DFT results

crystal	symmetry	theory	ΔE(VB1–VB2) [eV]
tetragonal O6PaRb2Ta	P4mm	DFT-r2SCAN	0.19
monoclinic BCs2KO3	C2	DFT-r2SCAN	0.00